Within harmonic phonons (r2SCAN+U, with PBEsol+U's Born charges), Cs2NaCeF6 (space group Fm-3m) is found to have a ratio of upper to lower edge of the lowest phonon band gap (r2SCAN+U, 1 if no gap) of 1.38, a zero-point energy (r2SCAN+U) of 30.8 meV atom⁻¹, a r2SCAN+U vibrational entropy S_vib at 298 K of 377 J/(mol K) and a phonon heat capacity at 298 K in the harmonic approximation (r2SCAN+U) of 232 J/(mol K).
When PdTe (P63/mmc) is measured, the standard entropy is 21.42 cal/(mol K) (298.15 K, low-temperature calorimetry). Within DFT-PBEsol, hexagonal PdTe is found to have a S at 298.15 K of 87.70 J/(mol K).
As measured, OsO2 (P42/mnm) has a linear thermal expansion coefficient of 0 10⁻⁶/K (rutile, along c, 298 K), a heat capacity of 57.09 J/(mol K) (tetragonal, 298 K) and a standard entropy of 12.4 cal/(mol K) (298 K). rutile OsO2 was studied in PET-OMAD-S (machine-learned potential), where its lowest zone-center optical phonon frequency (negative if imaginary) equals 155.2 cm^-1, its isotropically averaged linear thermal expansion coefficient (TEC) at 300 K equals 2.360 ×10⁻⁶ K⁻¹, its thermodynamic Grüneisen parameter γth at 300 K equals 0.700, its constant-pressure heat capacity at 300 K equals 54.24 J/(mol K) and its S at 298.15 K equals 52.68 J/(mol K).
In the lab, SnO2 (P42/mnm) shows a standard entropy of 49 J/(mol K) (tetragonal, 298.15 K). rutile SnO2 was studied in PET-OMAD-S (machine-learned potential), where its S at 298.15 K equals 57.03 J/(mol K).
RuSc3C4 (space group Immm) (element: Ru) was studied in a learned potential, harmonic, at constant volume, on a structure that the potential relaxed and DFT didn't, where its harmonic vibrational heat capacity at T = 298 K using a machine-learning force field (MLFF) equals 143.2 J/(mol K).
HfSiC2 (space group P3m1) was studied in DFT-PBEsol, where its S at 298.15 K equals 68.48 J/(mol K).
TaKCl6 (space group I-4) was studied in a learned potential, harmonic, at constant volume, on a structure that the potential relaxed and DFT didn't, where its harmonic vibrational heat capacity at T = 298 K using a machine-learning force field (MLFF) equals 186.4 J/(mol K).
Within PET-OMAD-S (machine-learned potential), ordered Zr0.5Ti0.5N (space group R-3m) is found to have a S at 298.15 K of 35.88 J/(mol K).